DFT results

O7 Sc2 Sr3 in I4/mmm by LAK -> unit cell volume (24 atoms) 357.9 Å³
Be1 Cu4 in I4/mmm by r2SCAN meta-GGA -> cell volume V (10 atoms) 106.9 Å³